DFT results

Compound & Symmetry & Theory & Minimum plasma energy over polarizations [eV] & Principal plasma energy ratio ħω_p,mid/ħω_p,max & Solar absorptance αs (flat surface) [%] & Visible light transmittance of a film 10 nm thick [%] & Plasmonic FOM (−Re ε/Im ε) at 633 nm & Reflectance R at λ = 633 nm [%] \\
\hline
m-TaS3 & - & r2SCAN meta-GGA & 0.58 & 0.25 & 64 & 29 & 0.00 & 36 \\
Li2PtAl3O6 & R-3m & r2SCAN meta-GGA & 0.01 & 1 & 69 & 84 & 0.00 & 14 \\
Li4CuZnSi2 & P-4m2 & r2SCAN meta-GGA & 5.35 & 1 & 43 & 73 & 0.00 & 11 \\
ZrN & P63/mmc & r2SCAN+rVV10 & 3.49 & 0.54 & 32 & 41 & 1.02 & 74 \\